First-principles data

Formula, Space group, Theory, Result
Sc3Co2Ge3, Cmcm, r2SCAN meta-GGA, unit cell volume 526.7 Å³; number of atoms in the cell 32
Ti2SiGeO8, Immm, PET-MAD-S 1.6 (machine-learned potential), cell volume 227.3 Å³; number of formula units Z 2
MnSrO3, I4/mcm, DFT (PBE), volume of the conventional unit cell (20 atoms) 224.4 Å³; volume per atom 11.22 Å³
TiTa6V12WS38, P1, r2SCAN meta-GGA, unit-cell volume 1125 Å³; number of formula units Z 1
Ti2SeS, P-3m1, r2SCAN+rVV10, cell volume 253.1 Å³; number of atoms in the cell 16
TiRu6Si5, Cmmm, HSE06 hybrid DFT, volume of the unit cell 299.3 Å³; number of atoms in the cell 24; volume per atom 12.47 Å³
Zn2SnSiBiAs3, P1, HISS+SOC, volume of the conventional unit cell (8 atoms) 200.6 Å³; volume per atom 25.07 Å³
PbMg5SSe5, R3, DFT (PBEsol), "volume of the conventional unit cell (hexagonal axes, Z = 3) 972.6 Å³"